Computed values

We ran DFT (r2SCAN) on LaZnAl (C2/m) and found that its unit cell volume is 281.7 Å³, its number of atoms in the cell is 12 and its volume per atom is 23.48 Å³.
We ran vdW-DF-cx on PtReSe2Te2 (Pm) and found that its unit cell volume is 138.6 Å³, its number of formula units Z is 1 and its volume per atom is 23.09 Å³.
When Pb3TeSeBr2 (P-1) is calculated with DFT (PBEsol), the unit cell volume (14 atoms) is 487.5 Å³ and the volume per atom is 34.82 Å³.
We ran DFT (r2SCAN) on NiPtCu6 (P4/mmm) and found that its unit cell volume is 95.14 Å³ and its number of formula units Z is 1.